According to SevenNet-0 (machine-learned potential), Sn2CSi5 [#35] has an elastic Debye temperature of 339.2 K. At the GGA-PBEsol level, ordered Ge1.5Si1.5N4 [#9] shows an elastic Debye temperature of 736.0 K. According to GGA-PBEsol, Sc3AsS2 [#12] has an elastic Debye temperature of 481.9 K. According to r²SCAN, Sr2MgCrO6 [I4/m] has an elastic Debye temperature of 575.1 K. According to MACE-MPA-0 (machine-learned potential), LaGdTa2O8 [P2] (1 + 1 superlattice) has an elastic Debye temperature of 376.5 K. At the HISS level, CaYIr2Ga [#44] shows an elastic Debye temperature of 274.5 K. At the r²SCAN level, Pd6AuAl2 [Fmmm] shows an elastic Debye temperature of 275.2 K. At the GGA-PBEsol level, Ba6MoWO12 [#148] shows an elastic Debye temperature of 253.2 K. At the GGA-PBEsol level, In3P2As [I-4m2] shows an elastic Debye temperature of 272.3 K. At the r²SCAN level, ordered Sn0.5Ge0.2Si0.3 [#160] shows an elastic Debye temperature of 274.1 K. At the SevenNet-0 (machine-learned potential) level, Ga2AlSb2As [#44] shows an elastic Debye temperature of 219.2 K. At the r²SCAN level, ZrHf2S [#63] shows an elastic Debye temperature of 305.5 K. At the PET-OMat-S (machine-learned potential) level, Mg2Cd2Hg4TeSe7 [#107] shows an elastic Debye temperature of 195.3 K. According to r²SCAN, Y4AsP2Se [#10] has an elastic Debye temperature of 399.8 K. At the PET-OMat-S (machine-learned potential) level, InGa5Sb4As2 [#1] shows an elastic Debye temperature of 247.2 K. At the GGA-PBEsol level, Hg4SnPb3S4 [#156] shows an elastic Debye temperature of 130.5 K.